Simulation summary

crystal, symmetry, theory, remark, highest phonon wavenumber at q = 0 (without LO–TO splitting) [1/cm]
CoB, Pnma, DFT (r2SCAN), without LO-TO splitting, 736
Gd3VO7, C2221, DFT (r2SCAN), has imaginary modes; without LO-TO splitting, 786